DFT results

formula  symmetry  system  method  remark  result
Bi₂Se₃O₁₀  C2/c  substitutional Cd on the Bi site, 1 out of 4  r²SCAN  -  net spin magnetisation per cell 1 μB; maximum spin magnetic moment on a single atom 0.224 μB
ordered CuAlS₀.₅Se₁.₅  C2  substitutional Co on the Cu site, with 25% cobalt  r²SCAN+rVV10  -  net spin magnetisation per cell 2 μB; maximum spin magnetic moment on a single atom 1.827 μB
CoTl₃Cl₅  I4/mcm  neutral Tl vacancy (10-fold site), 36 atoms per supercell  GGA-PBEsol  doubtful: it relaxed to a cell whose proportions differ from the given one's by over 8%  net spin magnetisation per cell 13 μB; maximum spin magnetic moment on a single atom 2.417 μB
Sn₄AgRh₂  R3̄m  substitutional Fe on the Rh site, 1 out of 8  r²SCAN  doubtful  net spin magnetisation per cell 2.003 μB
ZrS₂I₂  C2/m  neutral Zr vacancy, 30 atoms per supercell  r²SCAN+D3(BJ)  -  net spin magnetisation per cell 2 μB; maximum spin magnetic moment on a single atom 0.376 μB
Al₂B₄N₅As  R3  substitutional Cd on the Al site (site 2 of 2), 1 out of 8  r²SCAN  -  net spin magnetisation per cell 1 μB; maximum spin magnetic moment on a single atom 0.119 μB
ZnLaF₅  C2/c  neutral F vacancy (site 1 of 3), 28 atoms per supercell  GGA-PBEsol  -  net spin magnetisation per cell 1 μB; maximum spin magnetic moment on a single atom 0.055 μB
A-site-ordered spinel Cr₄InCuS₈  -  substitutional Sn on the Cr site, 1 out of 8  HISS  -  net spin magnetisation per cell 20 μB; maximum spin magnetic moment on a single atom 2.970 μB
Ga₂S₂Te  I4₁md  substitutional W on the Ga site, 1 out of 16  DD-RSH-CAM  doubtful: a missing or small moment may come from starting with too little spin, or none  net spin magnetisation per cell 1 μB; maximum spin magnetic moment on a single atom 0.845 μB
tetragonal ZrO₂  -  substitutional Ag on the Zr site, with 6.25% silver  r²SCAN  -  net spin magnetisation per cell 0.999 μB; maximum spin magnetic moment on a single atom 0.298 μB
Mo₆CaTe₆  P6̄  neutral interstitial Te, 26 atoms per supercell  GGA-PBEsol  doubtful: the moment doesn't fit the electron count, so bands are partly filled on this k-mesh  net spin magnetisation per cell 0.744 μB; maximum spin magnetic moment on a single atom 0.266 μB
Ga₂ZnGeO₆  P3̄m1  substitutional N on the O site (next to 3 Ga), 1 out of 24  GGA-PBEsol  -  net spin magnetisation per cell 1 μB; maximum spin magnetic moment on a single atom 0.122 μB
ordered AlP₀.₂₅As₀.₂₅Sb₀.₅  P3m1  neutral Al vacancy (next to 3 P and 1 Sb), 32 atoms per supercell  PBEsol+SOC  doubtful: the moment doesn't fit the electron count, so bands are partly filled on this k-mesh  net spin magnetisation per cell 1.132 μB; maximum spin magnetic moment on a single atom 0.200 μB; max. abs. orbital moment on a single atom 0.002 μB
PbCO₂Cl  C2/m  substitutional P on the C site, 1 out of 8  r²SCAN+rVV10  -  net spin magnetisation per cell 1 μB
CeNaSe₂  R3̄m  neutral Ce vacancy, 28 atoms per supercell  BEEF-vdW  -  net spin magnetisation per cell 2.999 μB; maximum spin magnetic moment on a single atom 0.563 μB
ZnLiRbSe₂  I4̄m2  substitutional Sb on the Se site, 1 out of 18  GGA-PBEsol  -  net spin magnetisation per cell 1 μB; maximum spin magnetic moment on a single atom 0.305 μB